First-principles data

| Crystal | Space group | System | Theory | Remark | Result |
|---|---|---|---|---|---|
| BrClHNa | Cm | - | r2SCAN | - | CBM effective mass 0.41 mₑ |
| magnesium sesquicarbide | C2/m | neutral vacant C site, under C-rich conditions, 4i site with fractional coordinates 0.2, 0, 0.24 | r2SCAN | - | change in net magnetic moment 0.0 μ_B |
| lithium peroxide | P42/mnm | external pressure of 5 GPa | PBEsol | - | lowest ω_opt(Γ) (< 0 if imaginary) 37.18 cm-1 |
| PbS3 | P21/m | - | r2SCAN+rVV10 | - | D_calc 4.95 g/cm3; energy above the convex hull of competing phases 84 meV atom⁻¹; atomization energy per atom 3.33 eV per atom |
| F13Na5Ti2 | C2/m | - | HSE06 | - | calculated energy band gap 6.23 eV |
| chalcopyrite beryllium silicon nitride | - | - | PET-OMAD-S (machine-learned potential) | without LO-TO splitting | highest Γ-point phonon frequency 876 cm-1 |
| AuPtW | I4mm | in the WPtNi lattice | PBEsol | - | phonon-induced electrical resistivity parallel to the basal plane at 300 K 6.757 μΩ·cm; e-ph resistivity at 300 K (I ∥ c) 8.800 μΩ·cm; λe-ph 0.264; mean free path le of conduction electrons at 300 K 13.50 nm |
| SrAt2·2H2O | C2/c | - | r2SCAN | - | cell volume per atom 18.5 Å3/atom |
| Cu3NiP6Pd2 | R-3 | - | r2SCAN | - | ΔEf -0.11 eV per atom |
| tetragonal perovskite strontium hafnate (001) surface | - | SrO-terminated, with HfO2 beneath, from the bulk band edges | r2SCAN | - | VBM depth below vacuum 4.43 eV |
| BaKO7Si2Y | P21/c | - | r2SCAN | - | conduction-band effective mass at 19° from the normal to the (001) plane 0.48 mₑ; effective electron mass at 19° to the a direction 0.54 mₑ; effective mass of electrons along the crystallographic b axis 0.55 mₑ |
| InGa2N2As | P3m1 | neutral Ga vacancy (next to 4 N), 48-atom cell | r2SCAN+D4 | - | largest local spin magnetic moment μ_spin 0.186 μ_B |
| Mo7Si | Pm-3 | spin-orbit: if heavy | r2SCAN with the coupling to phonons | - | Sommerfeld coefficient γ (r2SCAN, SOC-corrected where applicable) 25.59 mJ/(mol K²) |
| LiSbSr | Pnma | - | r2SCAN with spin–orbit coupling | The undoped crystal's own electrons and holes change the coefficient by 10 μV/K or more up to 10¹⁸ per cm³ at 900 K, and the second set's often at heavier doping and lower temperature too. Those values hang on the gap, and on giving electrons and holes the same relaxation time. r2SCAN usually makes a gap too narrow. HSE06 gives these bands a gap of 1.01 eV | undoped electrical conductivity over relaxation time at 600 K 0.00077 ×10¹⁸ per Ω m s; undoped electrical conductivity over relaxation time at 900 K 0.026 ×10¹⁸ per Ω m s |
| PdSeO4 | C2/c | C on O's site, site 8f at 0.02 0.23 0.08 | r2SCAN with HSE06 band edges | - | ZPL (e⁻ capture at q = +1) 2.37 eV; relaxation energy for electron capture in charge state +1 0.42 eV; average vibrational quantum for electron capture by a centre of charge +1 91 meV; classical ΔEb for nonradiative electron capture at charge +1 2.30 eV; Eem (radiative e⁻ capture, initial charge +1) 1.96 eV; emission linewidth at 300 K for electron capture by the +1 charge state 0.47 eV |
| TaPd2Zn | P4/mmm | - | r2SCAN | - | ΔEf -0.45 eV per atom |
| Hf3PtS2Se6 | P2/m | - | rev-vdW-DF2 | - | cell volume per atom 23.4 Å3/atom |
| IrSc4Zn3 | P4/mmm | - | r2SCAN | - | shortest Sc–Ir bond length 2.80 Å; shortest Sc–Zn bond length 2.86 Å |
| AuLuPd3 | P1 | P1 atomic arrangement with 44% mixed pairs | PBEsol | - | cell volume per atom 16.6 Å3/atom |
| Mg5PdRh2 | Pbam | - | r2SCAN | - | EFG Vzz (Rh) 0.56 ×10²¹ V/m²; ηQ(Rh) 0.72; EFG Vzz (Pd) 8.38 ×10²¹ V/m²; ηQ(Pd) 0.36; absolute value of the nuclear quadrupole coupling constant of palladium 134 MHz; max. NQR freq. (Pd) 39.2 MHz |
| Ga2InSn | Pmmn | - | r2SCAN | - | mean net atomic charge of In from Bader analysis 0.12 e; mean net atomic charge of Ga from Bader analysis -0.06 e; mean net atomic charge of Sn from Bader analysis 0.01 e |
| Cl5NbOTl2 | I4mm | - | r2SCAN+rVV10 | - | EFG Vzz (O) -6.03 ×10²¹ V/m²; ηQ(O) 0.00; absolute value of the nuclear quadrupole coupling constant of oxygen 3.73 MHz; max. NQR freq. (O) 1.12 MHz |
| Nb3In | P4/mmm | - | r2SCAN | - | D_calc 8.67 g/cm3; energy above the convex hull of competing phases -29 meV atom⁻¹; atomization energy per atom 5.51 eV per atom; N(EF) 0.54 per eV per atom |
| 1T-vanadium disulfide | - | - | LDA | - | cell volume per atom 15.6 Å3/atom |